Simulation summary

| Crystal | Symmetry | Case | Theory | r2SCAN molecular adsorption energy of N2 [eV] |
|---|---|---|---|---|
| Li24CuZn7P4 | P3m1 | (0001) surface | r2SCAN | -0.84 |
| AlC4Ru12Zr3 | #123 | (001) slab | r2SCAN | -1.67 |